DFT results

monoclinic BaAs2 (Pc, no. 7), C(As), site 2a at 0.11 0.49 0.24, in the growth that favours it most | r2SCAN+rVV10 with HSE06 band edges | ΔE_f(q = -1) with the Fermi energy at the VBM: 3.32 eV
tetragonal AlInSb2 (I-42d, no. 122), v(Sb), in the growth that favours it most | r2SCAN+rVV10 with HSE06 band edges (remark: further charges may be stable) | ΔE_f(q = +3) with the Fermi energy at the VBM: 2.59 eV | ΔE_f(q = +2) with the Fermi energy at the VBM: 2.72 eV | ΔE_f(q = +1) with the Fermi energy at the VBM: 2.09 eV | ΔE_f(q = 0) with the Fermi energy at the VBM: 2.74 eV | ΔE_f(q = -1) with the Fermi energy at the VBM: 3.21 eV | ΔE_f(q = -2) with the Fermi energy at the VBM: 4.38 eV
rhombohedral ZnK4As2 (R-3m, no. 166), H(i), in the growth that favours it most | r2SCAN+rVV10 with HSE06 band edges (remark: further charges may be stable) | ΔE_f(q = +1) with the Fermi energy at the VBM: 0.41 eV | ΔE_f(q = -1) with the Fermi energy at the VBM: 2.30 eV
baghdadite (ZrCa3Si2O9), v(O), site 4e at 0.34 0.61 0.02, in the growth that favours it most | r2SCAN with HSE06 band edges | ΔE_f(q = +2) with the Fermi energy at the VBM: -6.10 eV | ΔE_f(q = +1) with the Fermi energy at the VBM: -2.26 eV | ΔE_f(q = 0) with the Fermi energy at the VBM: 2.58 eV | ΔE_f(q = -1) with the Fermi energy at the VBM: 8.15 eV
orthorhombic Ba2Ge (Pnma, no. 62), Co(Ba), site 4c at 0.02 0.25 0.17, in the growth that favours it most | r2SCAN with HSE06 band edges (remark: further charges may be stable) | ΔE_f(q = -1) with the Fermi energy at the VBM: 2.28 eV | ΔE_f(q = -2) with the Fermi energy at the VBM: 3.03 eV
CuPt-ordered AlGaAs2, v(As), site 3a at 0 0 0.62, in the growth that favours it most | r2SCAN with HSE06 band edges (remark: further charges may be stable) | ΔE_f(q = +3) with the Fermi energy at the VBM: 1.90 eV | ΔE_f(q = +2) with the Fermi energy at the VBM: 2.17 eV | ΔE_f(q = +1) with the Fermi energy at the VBM: 2.23 eV | ΔE_f(q = 0) with the Fermi energy at the VBM: 3.05 eV | ΔE_f(q = -1) with the Fermi energy at the VBM: 3.79 eV | ΔE_f(q = -2) with the Fermi energy at the VBM: 5.30 eV
orthorhombic CaSrSi (Pnma, no. 62), La(Sr), in the growth that favours it most | r2SCAN with HSE06 band edges | ΔE_f(q = +1) with the Fermi energy at the VBM: -0.41 eV | ΔE_f(q = 0) with the Fermi energy at the VBM: 0.44 eV
Ca4P6O19 (P-1), C on O's site, site 2i at 0.39 0.73 0.72, in the growth that favours it most | r2SCAN with HSE06 band edges | ΔE_f(q = +1) with the Fermi energy at the VBM: 1.19 eV | ΔE_f(q = 0) with the Fermi energy at the VBM: 3.82 eV | ΔE_f(q = -1) with the Fermi energy at the VBM: 6.80 eV | ΔE_f(q = -2) with the Fermi energy at the VBM: 11.30 eV
cubic ZrBaO3, v(Ba), in the growth that favours it most | r2SCAN with HSE06 band edges | ΔE_f(q = +2) with the Fermi energy at the VBM: 3.57 eV | ΔE_f(q = +1) with the Fermi energy at the VBM: 3.70 eV | ΔE_f(q = -1) with the Fermi energy at the VBM: 4.52 eV | ΔE_f(q = -2) with the Fermi energy at the VBM: 5.04 eV
hexagonal InYO3 (P6_3cm, no. 185), v(O), site 6c at 0.31 0 0.1, in the growth that favours it most | r2SCAN with HSE06 band edges (remark: further charges may be stable) | ΔE_f(q = +2) with the Fermi energy at the VBM: -3.92 eV | ΔE_f(q = +1) with the Fermi energy at the VBM: -1.13 eV | ΔE_f(q = 0) with the Fermi energy at the VBM: 1.73 eV
orthorhombic Zn5Te4S (Imm2, no. 44), v(S), in the growth that favours it most | r2SCAN+rVV10 with HSE06 band edges | ΔE_f(q = +2) with the Fermi energy at the VBM: 0.50 eV | ΔE_f(q = +1) with the Fermi energy at the VBM: 1.52 eV | ΔE_f(q = 0) with the Fermi energy at the VBM: 1.64 eV
monoclinic Ti2ZrPb3O9 (Cm, no. 8), Tl(Pb), site 2a at 0.33 0 0.33, in the growth that favours it most | r2SCAN with HSE06 band edges (remark: further charges may be stable) | ΔE_f(q = +1) with the Fermi energy at the VBM: 0.50 eV | ΔE_f(q = -1) with the Fermi energy at the VBM: 1.65 eV
orthorhombic Ca2BiO6As (Cmc2_1, no. 36), La(Ca), in the growth that favours it most | r2SCAN with HSE06 band edges | ΔE_f(q = +1) with the Fermi energy at the VBM: -1.91 eV | ΔE_f(q = -1) with the Fermi energy at the VBM: 4.75 eV
tetragonal In2AgAsS2 (I-4m2, no. 119), v(As), in the growth that favours it most | r2SCAN+rVV10 with HSE06 band edges (remark: further charges may be stable) | ΔE_f(q = +1) with the Fermi energy at the VBM: 1.73 eV | ΔE_f(q = -1) with the Fermi energy at the VBM: 2.55 eV
rhombohedral CdHgTeSe (R3m, no. 160), v(Te), in the growth that favours it most | r2SCAN+rVV10 with HSE06 band edges (remark: further charges may be stable) | ΔE_f(q = +2) with the Fermi energy at the VBM: 0.87 eV | ΔE_f(q = 0) with the Fermi energy at the VBM: 1.03 eV
monoclinic Cu2Sr4O7 (P2_1/c, no. 14), F(O), site 4e at 0.31 0.73 0.19, in equilibrium with the phases into which the crystal would decompose | r2SCAN with HSE06 band edges (remark: further charges may be stable) | ΔE_f(q = +1) with the Fermi energy at the VBM: -0.59 eV | ΔE_f(q = 0) with the Fermi energy at the VBM: 0.68 eV | ΔE_f(q = -1) with the Fermi energy at the VBM: 3.45 eV
BN (F-43m), Al on B's site, in the growth that favours it most | r2SCAN with HSE06 band edges | ΔE_f(q = 0) with the Fermi energy at the VBM: 3.00 eV
monoclinic Er3NdS6 (P2_1/m, no. 11), v(Er), site 2e at 0.44 0.25 0.33, in the growth that favours it most | r2SCAN with HSE06 band edges (remark: further charges may be stable) | ΔE_f(q = +3) with the Fermi energy at the VBM: 1.86 eV | ΔE_f(q = +2) with the Fermi energy at the VBM: 1.72 eV | ΔE_f(q = +1) with the Fermi energy at the VBM: 1.70 eV | ΔE_f(q = -1) with the Fermi energy at the VBM: 3.15 eV | ΔE_f(q = -3) with the Fermi energy at the VBM: 5.20 eV
hexagonal CaSrP2 (P-62m, no. 189), v(Sr), in the growth that favours it most | r2SCAN+rVV10 with HSE06 band edges | ΔE_f(q = -2) with the Fermi energy at the VBM: 3.36 eV
trigonal DyLi3Sb2 (P-3m1, no. 164), Li(Dy), in the growth that favours it most | r2SCAN with HSE06 band edges (remark: further charges may be stable) | ΔE_f(q = 0) with the Fermi energy at the VBM: 0.29 eV | ΔE_f(q = -1) with the Fermi energy at the VBM: 0.29 eV | ΔE_f(q = -2) with the Fermi energy at the VBM: 0.32 eV
antifluorite K2Te, H(i), in the growth that favours it most | r2SCAN+rVV10 with HSE06 band edges | ΔE_f(q = +1) with the Fermi energy at the VBM: 0.42 eV | ΔE_f(q = 0) with the Fermi energy at the VBM: 2.19 eV | ΔE_f(q = -1) with the Fermi energy at the VBM: 3.73 eV
orthorhombic NH4CsF2 (Pnma, no. 62), Cs(i), in equilibrium with the phases into which the crystal would decompose | r2SCAN with HSE06 band edges | ΔE_f(q = +1) with the Fermi energy at the VBM: -2.85 eV | ΔE_f(q = 0) with the Fermi energy at the VBM: 4.75 eV
stibioclaudetite (SbAsO3), Sb(As), in the growth that favours it most | r2SCAN+rVV10 with HSE06 band edges | ΔE_f(q = 0) with the Fermi energy at the VBM: 0.21 eV | ΔE_f(q = -1) with the Fermi energy at the VBM: 4.46 eV | ΔE_f(q = -3) with the Fermi energy at the VBM: 12.07 eV | ΔE_f(q = -4) with the Fermi energy at the VBM: 17.01 eV
triclinic Ga2Zn3CdAg2S8 (P1, no. 1), v(S), site 1a at 0.39 0.01 0.01, in the growth that favours it most | r2SCAN with HSE06 band edges (remark: further charges may be stable) | ΔE_f(q = +2) with the Fermi energy at the VBM: 0.02 eV | ΔE_f(q = +1) with the Fermi energy at the VBM: 1.53 eV | ΔE_f(q = 0) with the Fermi energy at the VBM: 2.20 eV | ΔE_f(q = -1) with the Fermi energy at the VBM: 4.85 eV | ΔE_f(q = -2) with the Fermi energy at the VBM: 7.54 eV
rhombohedral GaZnAsS (R3m, no. 160), Co(Zn), in the growth that favours it most | r2SCAN with HSE06 band edges (remark: further charges may be stable) | ΔE_f(q = 0) with the Fermi energy at the VBM: 0.19 eV | ΔE_f(q = -1) with the Fermi energy at the VBM: 1.38 eV | ΔE_f(q = -2) with the Fermi energy at the VBM: 4.18 eV
monoclinic BaAsSe3 (P2_1/c, no. 14), S(Se), site 4e at 0.13 0.19 0.95, in the growth that favours it most | r2SCAN+rVV10 with HSE06 band edges (remark: further charges may be stable) | ΔE_f(q = 0) with the Fermi energy at the VBM: 0.00 eV
SrCa2O3 (P-3m1), interstitial H, in the growth that favours it most | r2SCAN with HSE06 band edges | ΔE_f(q = +1) with the Fermi energy at the VBM: -1.23 eV | ΔE_f(q = -1) with the Fermi energy at the VBM: 5.67 eV
cubic Ga5Sc3O12 (Ia-3d, no. 230), v(O), in the growth that favours it most | r2SCAN with HSE06 band edges (remark: further charges may be stable) | ΔE_f(q = +1) with the Fermi energy at the VBM: -1.80 eV | ΔE_f(q = 0) with the Fermi energy at the VBM: 1.05 eV
monoclinic MgCu2SiSe3S (Cm, no. 8), v(Mg), in the growth that favours it most | r2SCAN with HSE06 band edges | ΔE_f(q = 0) with the Fermi energy at the VBM: 2.31 eV | ΔE_f(q = -1) with the Fermi energy at the VBM: 2.31 eV | ΔE_f(q = -2) with the Fermi energy at the VBM: 2.73 eV
rhombohedral SnGeTe2 (R3m, no. 160), Te(Ge), in the growth that favours it most | r2SCAN+rVV10 with HSE06 band edges (remark: further charges may be stable) | ΔE_f(q = +2) with the Fermi energy at the VBM: 1.51 eV | ΔE_f(q = 0) with the Fermi energy at the VBM: 0.83 eV
monoclinic SnS2O6 (P2_1/c, no. 14), v(O), site 4e at 0.27 0.16 0.21, in the growth that favours it most | r2SCAN with HSE06 band edges | ΔE_f(q = +2) with the Fermi energy at the VBM: -1.15 eV | ΔE_f(q = +1) with the Fermi energy at the VBM: -0.21 eV | ΔE_f(q = 0) with the Fermi energy at the VBM: 1.58 eV | ΔE_f(q = -1) with the Fermi energy at the VBM: 4.69 eV | ΔE_f(q = -2) with the Fermi energy at the VBM: 8.29 eV
tetragonal Cd2GeSiP4 (I-4, no. 82), O(P), in the growth that favours it most | r2SCAN with HSE06 band edges | ΔE_f(q = +1) with the Fermi energy at the VBM: 1.54 eV | ΔE_f(q = 0) with the Fermi energy at the VBM: 2.36 eV | ΔE_f(q = -1) with the Fermi energy at the VBM: 3.30 eV